DFT results

Q: What does r²SCAN give for Ta$_{5}$W$_{2}$ in R-3m?
A: The PDOS(E$_{F}$) of tantalum 5d orbitals per eV per atom of Ta is 0.86 and the PDOS(E$_{F}$) of tungsten 5d orbitals per eV per atom of W is 0.62.

Q: What does r²SCAN+U+rVV10 give for C$_{12}$H$_{18}$Dy$_{2}$N$_{2}$NiO$_{20}$ in P-1 (remark: 4f levels left out)?
A: The E_above_hull is 108 meV atom⁻¹, the density is 2.59 g/cm³ and the net magnetisation without the 4f contribution is 2 μB per formula unit.

Task: estimate the r²SCAN result for HfPd$_{9}$V$_{2}$ in I4/mmm.
Answer: magnitude of e²qQ/h at the V site 2.33 MHz and highest V NQR frequency 0.497 MHz

Q: What does r²SCAN+rVV10 give for La3Ti4O12 in Amm2?
A: The bulk elastic modulus is 196 GPa.